First-principles data

## CaMg₂N₂ (#164), N interstitial (Nᵢ)
r²SCAN with HSE06 band edges results
double donor level (+/2+) above E_v: 0.16 eV
double donor level (+/2+) below E_c: 3.10 eV
donor level (0/+) above E_v: 1.44 eV
donor level (0/+) below E_c: 1.81 eV
acceptor level (-/0) above E_v: 1.86 eV
acceptor level (-/0) below E_c: 1.39 eV

## AgBS2 (I-42d), (103) surface, ending in Ag over S, from the bulk band edges
HSE06 results
E_vac − E_CBM: 3.09 eV

## Mn3Au4 (I4/mmm)
GGA-PBEsol results
remark: not the ground state
lattice constant a: 3.308 angstrom
c lattice constant: 20.05 angstrom
crystallographic density D_x: 14.42 g/cm3
mean nearest-neighbor separation: 2.687 angstrom
smallest interatomic separation: 2.660 angstrom

## SrMg₂Bi₂O₈ (#148)
GGA-PBEsol results
conduction-band effective mass: 0.23 m0

## InAlO₃ (101̄0) surface (#194), top layer AlO₂, then In₂O₂
r²SCAN results
outward displacement of the outermost Al atoms relative to the slab centre: -0.33 angstrom
outward displacement of the outermost O atoms relative to the slab centre: 0.10 angstrom

## B1 PbSe
r²SCAN+rVV10 results
crystallographic density D_x: 8.22 g/cm3
atomisation energy per atom: 3.57 eV/atom
lab value: density 8.1 g/cm³ (300 K), cohesive energy 523 kJ/mol (heats of formation)

## Cs3Ho2Br9 (R-3c)
r²SCAN+rVV10 results
compression modulus: 16 GPa

## AlMoO4 (Cmmm)
HSE06 results
high-frequency dielectric constant ε_∞: 5.22
n: 2.28
Δn: 0.552
R (below E_g): 0.153
electronic polarisability: 8.37 Å³ per formula unit